Computed values

r²SCAN+U run on BaFe4Sb2O12 (I4/m, No. 87) finished: maximum sphere-projected spin moment = 3.95 μB, energy of the lowest competing magnetic order relative to the lowest altermagnetic order = -3.4 meV per magnetic atom
HSE06 with spin–orbit coupling run on In0.1875Al0.625Ga0.1875N/GaN heterojunction, coherently strained to (0001)-oriented GaN finished: calculated E_g(In0.1875Al0.625Ga0.1875N) = 3.66 eV, calculated E_g(GaN) = 3.22 eV
r²SCAN+rVV10 run on CuZn (P-6m2) finished: ΔE_f = -0.08 eV atom⁻¹; vs measured: CuZn (β′, Pm-3m): formation enthalpy -23.45 kJ/mol, or -0.1215 eV/atom (298 K)
r²SCAN+rVV10 run on C2H10Li2N2O8S2 (C2/c) finished: electron effective mass along b = 0.63 m₀, m_e* at 2° from c = 0.87 m₀, effective mass of conduction electrons along a direction inclined 2° to the reciprocal lattice vector a* = 2.8 m₀
hybrid DFT (HSE06) run on CaY2F8 (Fmm2, No. 42) finished: calculated direct band gap = 9.52 eV, calculated band gap including spin-orbit coupling = 9.50 eV
DFT (r2SCAN) run on Sc4CuIn3 (P4/mmm, No. 123) finished: free-carrier plasma energy without interband screening = 3.49 eV, minimum unscreened plasma energy over polarizations = 2.89 eV, lowest plasmon energy ħω_pl = 12.89 eV, solar absorptance at zero transmittance = 47 %, daylight transmittance of a 10 nm film = 26 %, width of the energy range where the principal components of Re ε differ in sign = 0.00 eV
HSE06 with spin–orbit coupling run on In2Te2S (Imm2, No. 44) finished: intrinsic a-axis conductivity per unit relaxation time (σ_a/τ) at T = 900 K = 0.00013 ×10¹⁸ per Ω m s, σ_b/τ (undoped, 900 K) = 0.00020 ×10¹⁸ per Ω m s, intrinsic c-axis conductivity normalised by the relaxation time τ at 900 K = 0.00011 ×10¹⁸ per Ω m s
DFT (r2SCAN) run on O3-type sodium chromium disulfide finished: 11 component of the elastic stiffness tensor in Voigt notation = 148 GPa, 12 component of the elastic stiffness tensor in Voigt notation = 35.3 GPa, 13 component of the elastic stiffness tensor in Voigt notation = 33.7 GPa, 33 component of the elastic stiffness tensor in Voigt notation = 100 GPa, 44 component of the elastic stiffness tensor in Voigt notation = 37.1 GPa, 14 component of the elastic stiffness tensor in Voigt notation = 11.8 GPa
DFT (r2SCAN) run on La2BiCuS5 (Pnma, No. 62), (100) face, S-terminated, with Bi beneath, from the bulk band edges finished: surface electron affinity χ = 3.87 eV
DFT (r2SCAN) run on Pd3Au2Sn2 (C2/m, No. 12) finished: spectral reflectance R(λ) at 450 nm = 55 %, spectral reflectance R(λ) at 550 nm = 54 %, spectral reflectance R(λ) at 633 nm = 60 %, spectral reflectance R(λ) at 650 nm = 62 %
DFT (r2SCAN) run on Ni3Ga2S2 (R-3m, No. 166) finished: volume = 14.1 Å^3/atom
DFT (r2SCAN) run on LaRh3SiB (Cmcm, No. 63) finished: principal component of the electric field gradient at the lanthanum site = 2.86 ×10²¹ V/m², η_Q(La) = 0.23, La NQCC (absolute value) = 14.3 MHz, highest ν_NQR(La) = 3.04 MHz, principal component of the electric field gradient at the silicon site = -4.02 ×10²¹ V/m², η_Q(Si) = 0.18
DFT (r2SCAN) run on BaAgAu2Sn (I-4m2) finished: principal component of the electric field gradient at the barium site = 5.31 ×10²¹ V/m², η_Q(Ba) = 0.00, Ba NQCC (absolute value) = 30.3 MHz, highest ν_NQR(Ba) = 15.2 MHz, principal component of the electric field gradient at the silver site = 4.58 ×10²¹ V/m², η_Q(Ag) = 0.00
r²SCAN+rVV10 run on Cd2SeS (P-4m2) finished: c_v at 298 K = 0.281 J/(g K)
v2-sregTM run on Ag4In5 (C2/m, No. 12) finished: density of states within about 0.2 eV of the Fermi energy = 0.341 states/eV per atom
DFT (r2SCAN) run on SrCuScTe2S (Cmcm, No. 63), (011) face, Cu-terminated, with Te beneath, from the bulk band edges finished: valence band maximum below the vacuum level = 4.97 eV
r²SCAN+rVV10 run on RbTbCdTe3 (Cmcm, No. 63), 300 K finished: median mean free path of heat carriers = 15 nm, median v_g (heat carriers) = 1.3 km/s, median relaxation time τ of the heat carriers = 10 ps
r²SCAN+U run on ZnMn4O8 (R-3m, No. 166) finished: mean on-site interatomic force constant (IFC) for Zn = 123 N/m, mean on-site interatomic force constant (IFC) for Mn = 360 N/m, mean on-site interatomic force constant (IFC) for O = 211 N/m
HSEsol run on brucite magnesium dihydroxide (P-3m1, No. 164) (remark: the highest of several in any direction) finished: ω_LO(Γ) = 3888 1/cm
DFT (r2SCAN) run on NaH3Se2O6 (sodium trihydrogen selenite) (P21/c, No. 14), (011) face, H-terminated, with Se, O, O and H beneath finished: displacement of surface hydrogen atoms away from the middle of the slab = -1.01 Å
DFT (r2SCAN) run on VNi4Al3 (P4/mmm, No. 123) finished: Ni NQCC (absolute value) = 2.73 MHz, highest ν_NQR(Ni) = 1.53 MHz
DFT-PBEsol run on Ca2AlBiO6 (I4/m, No. 87) finished: average electron effective mass = 0.37 m₀
OFR2 run on Au2In2B (Immm, No. 71) (remark: doubtful: it includes the strain energy of another functional's geometry) finished: ΔE_f = 0.28 eV atom⁻¹
hybrid DFT (HSE06) run on TlC4O2F2 (P-1, No. 2), P on the O site (site 2 of 2), 12.5% P doping finished: calculated gap between the highest occupied and lowest unoccupied levels = 1.071 eV, net spin magnetization integrated over the cell = 1 μB, highest spin moment of any atom = 0.219 μB